First-principles data

TiMnGe (space group P-62m) by DFT (r2SCAN) → volume per atom 15.2 Å³ per atom
Rb2PuZrTe4 (space group P2/m) by r2SCAN+rVV10 → Fermi-level DOS including spin-orbit effects 0.52 per eV per atom
LaAlTe2 (space group #6) by DFT (r2SCAN) → electronic band gap at the r2SCAN level without SOC 0.54 eV
KLaHf2O6 (space group #123) by SCAN → calculated smallest direct gap 4.198 eV
ordered Rb0.5Na0.5FeCl4 (space group #12) by r2SCAN+U+rVV10 → magnitude of the Na quadrupole coupling constant 0.713 MHz, position of the highest-frequency peak in the sodium NQR spectrum 0.357 MHz, electric field gradient V_zz at Fe -1.94 ×10²¹ V/m², η of the EFG at Fe 0.21
cubic AlAs(110)/cubic Si(110) by r2SCAN+rVV10 with HSE06 band edges → valence band offset ΔE_v (positive if lower in the substrate) -0.55 eV, conduction band offset ΔE_c (positive if lower in the substrate) 0.31 eV
dicalcium pyrophosphate (Ca2P2O7) (space group #12) by r2SCAN shifted to the HSE06 gap → refractive index at 589 nm at 17° to the c axis 1.60, n (λ = 589 nm, E at 27° to a) 1.62, refractive index n_b at 589 nm 1.63 [experimental value: Ca2P2O7 (β, P41): refractive index = 1.63 (at 589 nm, in the basal plane)]
a-Zr0.1818Al0.1818O0.6364, N interstitial by hybrid DFT (HSE06) (remark: this method failed its lab check; a learned potential made the glass) → CTL standard deviation across sites, (+1/0), relative to E_VBM 0.61 eV, CTL standard deviation across sites, (0/-1), relative to E_VBM 0.29 eV, CTL standard deviation across sites, (-1/-2), relative to E_VBM 0.29 eV, CTL standard deviation across sites, (-2/-3), relative to E_VBM 0.26 eV, CTL standard deviation across sites, (+1/-1), relative to E_VBM 0.36 eV, CTL standard deviation across sites, (-1/-3), relative to E_VBM 0.11 eV
CsEuMnO3 (space group #63) by r2SCAN+U → convex hull distance ΔE_hull 58 meV per atom, crystal density 5.48 g/cm^3
pyrite-type MgSe2 (space group Pa-3) by r2SCAN+rVV10 → net magnetic moment μ 0.00 Bohr magnetons per atom
BaPt2S4 (space group #11), valence-band holes by r2SCAN + SOC (remark: The undoped crystal's own electrons and holes change the coefficient by 10 μV/K or more up to 10¹⁸ per cm³ at 900 K, and the second set's often at heavier doping and lower temperature too. Those values hang on the gap, and on giving electrons and holes the same relaxation time. r2SCAN usually makes a gap too narrow. HSE06 gives these bands a gap of 2.12 eV) → Seebeck coefficient at 300 K and a carrier concentration of 1e+18 cm⁻³ 684 uV/K, Seebeck coefficient at 300 K and a carrier concentration of 1e+19 cm⁻³ 485 uV/K, Seebeck coefficient at 300 K and a carrier concentration of 1e+20 cm⁻³ 288 uV/K, Seebeck coefficient at 300 K and a carrier concentration of 1e+21 cm⁻³ 101 uV/K
ordered Hf0.5Zr0.5O2 (space group #7), pair made of a substitutional W impurity at the Hf site and a substitutional Al impurity at the Zr site, ordered alloy by hybrid DFT (HSE06) (remark: shallow levels aren't counted) → highest stable charge state 2 e
SrLa2Ag (space group #99) by DFT (PBEsol) → C33 35.74 GPa, C44 20.33 GPa, polarization-averaged intraband plasma energy 3.085 eV, Drude ħω_p (ab-plane component) 3.144 eV, intraband plasma frequency ω_p (E ∥ c) 2.963 eV, bulk resistivity × MFP, directional mean 18.16 10⁻¹⁶ Ω m²
YScZn2Sn2 (space group #194) by DFT (r2SCAN) → Y 4d electron count per atom (filled states) 2.1, occupied Y 4d band centre relative to E_F -2.47 eV, Sc 3d electron count per atom (filled states) 2.1, occupied Sc 3d band centre relative to E_F -2.07 eV, Zn 3d electron count per atom (filled states) 9.9, occupied Zn 3d band centre relative to E_F -8.00 eV
Rb2CuAuBr2Cl4 (space group #139) by r2SCAN+rVV10 → convex hull distance ΔE_hull 30 meV per atom, cohesive energy per atom 3.01 eV atom⁻¹, crystal density 4.51 g/cm^3, spin-orbit-corrected formation energy per atom -1.227 eV atom⁻¹
YGe/InAlP2(110) Schottky contact by r2SCAN with HSE06 band edges (remark: this method failed its lab check) → Schottky barrier height for electrons 0.60 eV, Schottky barrier height for holes 1.63 eV
Bi5Sb7 (space group #8) by r2SCAN+rVV10 → Bi 6s electron count per atom (filled states) 1.9, occupied Bi 6s band centre relative to E_F -11.18 eV, Bi 6p electron count per atom (filled states) 3.0, occupied Bi 6p band centre relative to E_F -3.29 eV, Sb 5s electron count per atom (filled states) 1.8, occupied Sb 5s band centre relative to E_F -9.26 eV
K3BaHf2W2O12 (space group #115) by the RPA on the rivals' mixture (on r2SCAN's orbitals) → energy above the mixture of competing phases (RPA) 44 meV per atom
Cu16Hg8AuSi7Te24S8 (space group #1), (101) slab by r2SCAN+rVV10 → γ_surf 0.47 J/m2
TaMnFeSn (space group #216), temperature: 300 K by DFT (r2SCAN) → cubic anharmonicity of the forces at classical thermal amplitudes as a percentage of the harmonic term 13, percentage contribution of four-phonon processes to the scattering of heat-carrying phonons 4, percentage contribution of tunneling to thermal conductivity 1
Cs3AuCl2 (space group #139) by DFT (PBEsol) (remark: without LO-TO splitting) → top zone-centre optical mode 113 cm⁻¹
La2Ag3Al (space group #69) by DFT (r2SCAN) → real part ε_1 of the complex permittivity for 633 nm light -10, ε_2 at 633 nm 13
CaCuAsN (space group P4/nmm) by PET-OMat-S (machine-learned potential) → minimum optical phonon frequency ω_min at the Γ point (imaginary modes negative) 74.32 cm⁻¹
dipotassium tritelluride (K2Te3) (space group #62), temperature: 600, bands: hse06, doping: 19 by Boltzmann transport at a constant relaxation time (r2SCAN's bands fitted to HSE06's, with spin-orbit coupling) → p-type Seebeck coefficient S (10¹⁹ cm⁻³, 600 K, CRTA) 491 uV/K, transport effective mass at a hole density of 10¹⁹ cm⁻³ and 600 K 1.63 mₑ, Fermi surface complexity factor at a hole concentration of 10¹⁹ cm⁻³ and 600 K 1.7, maximum p-type power factor at 600 K (τ = 10 fs) 20.9 μW/(cm K²), peak thermoelectric power factor (PF) for holes along the most favourable axis at 600 K with a constant relaxation time of 10 fs 36.9 μW/(cm K²), p-type power factor anisotropy at 600 K (best-axis peak over worst-axis value at the same doping) 6.9